First-principles data

Compound  Symmetry  Method  Result
CrReB  #46  DFT (r2SCAN)  unit cell volume (12 atoms) 125.8 Å³
ScAlO3 (scandium orthoaluminate)  #194  hybrid DFT (HSE06)  unit cell volume 103.1 Å³; number of formula units Z 2
ScTaO4 (scandium orthotantalate)  #1  MACE-MPA-0+D3(BJ) (machine-learned potential)  unit cell volume (24 atoms) 283.1 Å³
Sb2O3 (diantimony trioxide)  #164  SevenNet-l3i5 (machine-learned potential)  unit cell volume (Z = 1) 70.45 Å³